DFT results

| Compound | Symmetry | System | Theory | Binding energy of one added Li atom [eV] | Voltage for one added Li atom [V] | Volume that one added Li atom takes up [Å³] | Change of the cell's net moment with one Li atom added [μB] |
|---|---|---|---|---|---|---|---|
| Na2SrMnV2O8 | P2_1/c | Li in an interstitial position (Li_i) | r2SCAN+U | 0.30 | 0.30 | 6.1 | 1 |